Computed values

DFT (r2SCAN) gives wurtzite-stannite Cu2HgGeS4 (Pmn21) a mean electronic permittivity of 9.74. r2SCAN+rVV10 predicts that the hexagonal ZnO(11-20)/tetragonal ZnGeP2(100) interface has a work of separation of 1.49 J/m², a shortest distance across of 1.79 Å and an interface dipole of 0.654 eV. DFT-PBEsol predicts that Ti3Pt4 (I4/mmm) (+1.6% uniaxial strain along [100]) has a lowest optical phonon at the zone centre (negative if imaginary) of 64.01 cm⁻¹. PET-OMat-S+D3(BJ) (machine-learned potential) gives Mg3ZnSn2O8 (P-3m1) a lowest optical phonon at the zone centre (negative if imaginary) of -39.50 cm⁻¹.